With r2SCAN, we obtain for PtRhW₂ (Cmmm) a convex hull distance ΔE_hull of 56 meV/atom, a cohesive energy of the solid of 6.94 eV atom⁻¹, a D(EF) of 0.59 per eV per atom, an unrenormalised electronic heat capacity coefficient of 5.56 mJ/(mol K²), a mass per unit volume of 18.49 g/cm³ and a formation energy per atom including spin-orbit coupling of -0.162 eV atom⁻¹.